La-Y-Ag compound LaYAg3 (Cmcm, No. 63) by r²SCAN → principal component of the electric field gradient at the lanthanum site 7.30 ×10²¹ V/m², La quadrupolar asymmetry parameter ηQ 0.30, size of the La NMR quadrupolar coupling CQ 36.4 MHz, highest pure quadrupole resonance frequency of lanthanum 7.72 MHz, principal component of the electric field gradient at the yttrium site -0.61 ×10²¹ V/m², Y quadrupolar asymmetry parameter ηQ 0.58
C18H18Cl2N2O2 (P-1, No. 2) by r²SCAN+rVV10 → principal component of the electric field gradient at the oxygen site 14.5 ×10²¹ V/m², O quadrupolar asymmetry parameter ηQ 0.64, size of the O NMR quadrupolar coupling CQ 8.99 MHz, highest pure quadrupole resonance frequency of oxygen 2.52 MHz, principal component of the electric field gradient at the nitrogen site -8.10 ×10²¹ V/m², N quadrupolar asymmetry parameter ηQ 0.25
thallium magnesium uranium telluride Tl3Mg2UTe6 (C2/m, No. 12) by r²SCAN+rVV10 → principal component of the electric field gradient at the magnesium site -0.083 ×10²¹ V/m², Mg quadrupolar asymmetry parameter ηQ 0.53, size of the Mg NMR quadrupolar coupling CQ 0.397 MHz, highest pure quadrupole resonance frequency of magnesium 0.113 MHz
strontium lanthanum silver sulfide SrLaAgS3 (Cmcm, No. 63) by r²SCAN+rVV10 → principal component of the electric field gradient at the silver site 3.26 ×10²¹ V/m², Ag quadrupolar asymmetry parameter ηQ 0.40, principal component of the electric field gradient at the strontium site -3.48 ×10²¹ V/m², Sr quadrupolar asymmetry parameter ηQ 0.42, size of the Sr NMR quadrupolar coupling CQ 25.7 MHz, highest pure quadrupole resonance frequency of strontium 4.22 MHz
sodium manganese titanium fluoride Na2MnTiF8 (Cmmm, No. 65) by r²SCAN+U → principal component of the electric field gradient at the sodium site 0.66 ×10²¹ V/m², Na quadrupolar asymmetry parameter ηQ 0.31, size of the Na NMR quadrupolar coupling CQ 1.66 MHz, highest pure quadrupole resonance frequency of sodium 0.843 MHz, principal component of the electric field gradient at the manganese site -12.8 ×10²¹ V/m², Mn quadrupolar asymmetry parameter ηQ 0.43
rubidium thallium vanadium fluoride RbTl2VF6 (P21/c, No. 14) by r²SCAN+U → principal component of the electric field gradient at the vanadium site -9.25 ×10²¹ V/m², V quadrupolar asymmetry parameter ηQ 0.06, size of the V NMR quadrupolar coupling CQ 11.6 MHz, highest pure quadrupole resonance frequency of vanadium 2.49 MHz
strontium yttrium nickel phosphide SrYNi2P2 (P-3m1, No. 164) by r²SCAN → principal component of the electric field gradient at the nickel site 4.11 ×10²¹ V/m², Ni quadrupolar asymmetry parameter ηQ 0.00, size of the Ni NMR quadrupolar coupling CQ 16.1 MHz, highest pure quadrupole resonance frequency of nickel 8.06 MHz, principal component of the electric field gradient at the phosphorus site -0.57 ×10²¹ V/m², P quadrupolar asymmetry parameter ηQ 0.00
YScAl (Cmcm) by r²SCAN → principal component of the electric field gradient at the yttrium site 2.03 ×10²¹ V/m², Y quadrupolar asymmetry parameter ηQ 0.61, principal component of the electric field gradient at the scandium site 2.03 ×10²¹ V/m², Sc quadrupolar asymmetry parameter ηQ 0.73, size of the Sc NMR quadrupolar coupling CQ 10.8 MHz, highest pure quadrupole resonance frequency of scandium 2.18 MHz
C2H18F6N8O2Si (P-1) by r²SCAN+rVV10 → principal component of the electric field gradient at the silicon site 0.35 ×10²¹ V/m², Si quadrupolar asymmetry parameter ηQ 0.16, principal component of the electric field gradient at the carbon site 2.63 ×10²¹ V/m², C quadrupolar asymmetry parameter ηQ 0.10, principal component of the electric field gradient at the oxygen site -13.9 ×10²¹ V/m², O quadrupolar asymmetry parameter ηQ 0.82
As4Cd2Si (Pnma, No. 62) by r²SCAN → principal component of the electric field gradient at the cadmium site 10.7 ×10²¹ V/m², Cd quadrupolar asymmetry parameter ηQ 0.19, principal component of the electric field gradient at the silicon site -0.60 ×10²¹ V/m², Si quadrupolar asymmetry parameter ηQ 0.43
Mg-Pt-Ag-Au compound Mg4Pt2AgAu (R-3m, No. 166) by r²SCAN → principal component of the electric field gradient at the silver site 0.23 ×10²¹ V/m², Ag quadrupolar asymmetry parameter ηQ 0.00
Ba-Pd-Ga compound BaPdGa (C2/m, No. 12) by r²SCAN → principal component of the electric field gradient at the barium site -5.56 ×10²¹ V/m², Ba quadrupolar asymmetry parameter ηQ 0.64, size of the Ba NMR quadrupolar coupling CQ 31.7 MHz, highest pure quadrupole resonance frequency of barium 16.9 MHz, principal component of the electric field gradient at the palladium site 10.2 ×10²¹ V/m², Pd quadrupolar asymmetry parameter ηQ 0.19